Simulation summary

When LiSrInAs2 (space group C2/m) is calculated with r²SCAN+rVV10, the hole mass (at 9° from [10−1]) is 0.13 m_e, the hole mass (at 22° from the normal to the ab plane) is 0.64 m_e and the hole mass (along b) is 2.8 m_e.
When GdTaO4 (space group P2/c) is calculated with PBEsol+U, the largest spin moment on one atom is 6.848 μB.
We ran r²SCAN+U on Pb$_{2}$V$_{3}$O$_{9}$ (space group P1) and found that its bulk modulus is 61 GPa.
When SrZn$_{13}$ (space group Fm$\bar{3}$c) is calculated with DFT-r2SCAN, the states at the Fermi level per eV per atom of its element (Sr 4d) is 0.44 and the states at the Fermi level per eV per atom of its element (Zn 3d) is 0.004.